Calculated properties

r2SCAN gives TiCoIrGe (titanium cobalt iridium germanide) [#119] a reflectance at a wavelength of 450 nm of 55 %, a reflectance at a wavelength of 550 nm of 55 %, a reflectance at a wavelength of 633 nm of 56 % and a reflectance at a wavelength of 650 nm of 56 %.
r2SCAN predicts that Sc4SbS3 [#194] has a reflectance at a wavelength of 450 nm of 28 %, a reflectance at a wavelength of 550 nm of 39 %, a reflectance at a wavelength of 633 nm of 53 % and a reflectance at a wavelength of 650 nm of 56 %.